DFT results

## C12H11Cl2N3Zn [P-1]
r²SCAN+rVV10 results
conventional cell volume (58 atoms): 621.2 Å³

## YB₆ [Pm-3m, No. 221]
HSE06 hybrid DFT results
conventional cell volume: 68.00 Å³
number of formula units Z: 1

## Pt₃Ti₃Ge₂Si [Imm2, No. 44]
GGA-PBEsol results
conventional cell volume (18 atoms): 307.0 Å³
volume per atom: 17.05 Å³

## In3AlO6 [R3]
PBE+D3(BJ) results
conventional cell volume (hexagonal axes): 358.0 Å³
number of atoms in the cell: 30

## Ti₂Sc₂PSb [I4mm, No. 107]
GGA-PBEsol results
conventional cell volume: 218.3 Å³
number of formula units Z: 2

## cubic SnCsCl₃
MACE-MPA-0 (machine-learned potential) results
conventional cell volume (5 atoms): 178.1 Å³

## CoPt5Cu4 [P4/mmm]
r2SCAN meta-GGA results
conventional cell volume: 134.6 Å³
number of atoms in the cell: 10

## MoPd4 [R-3m]
GGA-PBEsol results
conventional cell volume (hexagonal axes): 219.5 Å³
number of atoms in the cell: 15

## BaZnSbH [P3m1]
MACE-MPA-0+D3(BJ) (machine-learned potential) results
conventional cell volume: 90.55 Å³
number of formula units Z: 1

## Ni₂Ti₂SiGe [Pmn2₁, No. 31]
DFT-LDA results
conventional cell volume: 152.6 Å³
number of atoms in the cell: 12
volume per atom: 12.72 Å³

## NbTaZrTiS₈ [P2/m, No. 10]
PBE+D3(BJ) results
conventional cell volume: 228.3 Å³
number of formula units Z: 1

## Zn₄SnSe₅ [I4/mmm, No. 139]
PET-OMat-S (machine-learned potential) results
conventional cell volume (Z = 2): 423.1 Å³
volume per atom: 21.15 Å³

## TiHf₄₄B₉₀ [Cmmm, No. 65]
r2SCAN meta-GGA results
conventional cell volume: 2660 Å³
number of atoms in the cell: 270

## LuLaSe₃ [Cmcm, No. 63]
r²SCAN+rVV10 results
conventional cell volume (Z = 4): 527.4 Å³
volume per atom: 26.37 Å³

## Ba2IrPdO6 [Fm-3m]
r2SCAN meta-GGA results
remark: not the ground state
conventional cell volume (Z = 4): 556.6 Å³

## FeK₂O₄ [Pnma, No. 62]
r²SCAN+U results
conventional cell volume (Z = 4): 454.4 Å³
volume per atom: 16.23 Å³